ordered Zr0.5Ti0.5CrFe [Cm] | r²SCAN | mean Bader charge (Zr): 1.25 e | mean Bader charge (Ti): 1.25 e | mean Bader charge (Cr): -0.38 e | mean Bader charge (Fe): -0.87 e
Sn2YMg [P4/mmm] | optB88-vdW | volume: 26 Å³/atom